I2 Mg3 Te2 (P-4m2, #115), Li at the Mg position (Li_Mg) by the study of a defect (r2SCAN+rVV10, against HSE06's band edges, with one trapped carrier's self-interaction removed) => formation energy of the defect with the Fermi level at mid-gap, under growth conditions that favour it 0.47 eV
P1 Rb1 Zn1 (P6_3/mmc, #194) by r2SCAN+rVV10 => mass density 3.92 g/cm^3, decomposition energy ΔEd (compound minus competing phases) -88 meV/atom, atomisation energy per atom 2.57 eV atom⁻¹
rock-salt PbSe (Fm-3m), -0.8% biaxial strain in the (001) plane by PET-MAD-S 1.6 (machine-learned potential) (remark: without LO-TO splitting) => ω_max(Γ) 57 cm-1 [lab value: unstrained PbSe (Fm-3m): zone-centre TO phonon 44 cm⁻¹ (300 K)]
As2 Ba1 Fe1 Ti1 (I-4m2, #119), double counting: fixed, kelvin: 600 by PBEsol+DMFT at 600 K with a fixed double counting, paramagnetic => DMFT spectral gap in the paramagnetic state 0.0 eV, maximum single-axis long-lived local moment of the paramagnetic phase from DMFT 2.1 Bohr magnetons, maximum DMFT instantaneous local moment √⟨m_z²⟩ 2.49 Bohr magnetons